| formula | symmetry | method | result |
|---|---|---|---|
| Ca2MoWO8 | I-4 | GGA-PBEsol | mean electronic relative permittivity 4.022; mean linear thermal expansion coefficient at 300 K 11.65 10⁻⁶/K; mean Grüneisen parameter at 300 K 1.163; heat capacity at constant pressure at 300 K 229.8 J/(mol K); entropy at 298.15 K 253.0 J/(mol K); long-wavelength refractive index (mean over directions) 2.006 |
| trigonal Al3Pt2 | P-3m1, no. 164 | r2SCAN, harmonic, at constant volume | harmonic heat capacity at 298 K by r2SCAN 112.5 J/(mol K) |